Simulation summary

α-dimagnesium tricarbide | DFT (r2SCAN) | position of the strongest Raman peak 1216 cm-1 | area fraction of the most intense Raman line in per cent 47 | Raman scattering efficiency of the most intense mode 820 ×10⁻⁹ per cm per sr | total Raman efficiency S_tot 1700 ×10⁻⁹ per cm per sr | average electronic dielectric constant 5.14
Ni7As2Te (space group I4/mmm) | DFT (r2SCAN) | elastic stiffness C11 250 GPa | elastic stiffness C12 112 GPa | elastic stiffness C13 144 GPa | elastic stiffness C33 214 GPa | elastic stiffness C44 68.3 GPa | elastic stiffness C66 -1.2 GPa
ZnY3Te2 (space group Immm) | r2SCAN+rVV10 | 400–700 nm absorption cross section per volume of a sphere in water in the small-particle limit 20 μm²/μm³ | 700–1350 nm absorption cross section per volume of a sphere in water in the small-particle limit 9.0 μm²/μm³
Fe2VTi3 (space group P4/mmm) | DFT (r2SCAN) | average net Bader charge per Ti atom 1.14 e | average net Bader charge per V atom -0.54 e | average net Bader charge per Fe atom -1.44 e
Mg2Rh2Ge (space group Immm) | DFT (r2SCAN) | principal EFG component Vzz at the Ge site 21.7 ×10²¹ V/m² | asymmetry parameter η of the Ge EFG tensor 0.51 | Ge NQCC (absolute value) 103 MHz | highest ν_NQR(Ge) 16.8 MHz
CaV(CO3)2 (space group R-3) | r2SCAN+U | mean V spin magnetic moment including the spin polarization it induces 3 μ_B
NaZn13-type Co13La | DFT (r2SCAN) | slope of ln(magnetic moment) vs. ln(volume) 0.52 | hydrostatic bulk modulus 178 GPa
Cu2ZnIn2S5 (space group I-42d), (110) surface | r2SCAN+rVV10 | surface energy per unit area 0.67 J m-2